O_i in GeMg2O4 [Fd-3m, #227] was studied in r2SCAN with HSE06 band edges (remark: further charges may be stable), where its emission width at 300 K (electron capture at charge +1) equals 0.85 eV.
Within r2SCAN, Li2SeO4·H2O [P21, #4] is found to have an elastic constant (C11) of 48.3 GPa, an elastic constant (C12) of 12.5 GPa, an elastic constant (C13) of 17.1 GPa, an elastic constant (C22) of 49.1 GPa, an elastic constant (C23) of 14.7 GPa and an elastic constant (C33) of 51.4 GPa.
Within r2SCAN, LaScIr4 [F-43m] is found to have an electrons per atom (filled shells, La 5d) of 2.5, a band centre from the Fermi level (filled shells, La 5d) of -3.11 eV, an electrons per atom (filled shells, La 4f) of 0.3, a band centre from the Fermi level (filled shells, La 4f) of -2.12 eV, an electrons per atom (filled shells, Sc 3d) of 1.7 and a band centre from the Fermi level (filled shells, Sc 3d) of -2.52 eV.
Within r2SCAN+rVV10, AgSe3SrY [P21/m, #11] (T/K = 300) is found to have a frequency below which heat is carried in 100 nm grains (50%) of 44 cm-1 and a frequency below which heat is carried in 100 nm grains (90%) of 138 cm-1.
Within r2SCAN+rVV10 shifted to the HSE06 gap, C14H8O3 [C2/c, #15] is found to have an onset of direct absorption at 1 per μm of 2.86 eV, a calculated onset above band gap of 0.04 eV, an onset of direct absorption at 10 per μm of 2.92 eV, a direct absorption at 589 nm of 0.00 per μm and an efficiency of an ideal solar cell 0.5 μm thick by direct absorption of 6.2 %.
Within r2SCAN, LaNiIrGe2 [P4/nmm] is found to have an interband ε2 (3 eV) of 11 and an interband ε2 (5 eV) of 9.8.
B3V2 [Cmcm, #63] was studied in r2SCAN, where its interband ε2 (0.5 eV) equals 72, its interband ε2 (0.75 eV) equals 40, its interband ε2 (1 eV) equals 31, its interband ε2 (1.25 eV) equals 27, its interband ε2 (1.5 eV) equals 22 and its interband ε2 (2 eV) equals 21.
Within HSE06, alluaudite-type As3Cu4KO12 is found to have a calculated band gap of 3.80 eV.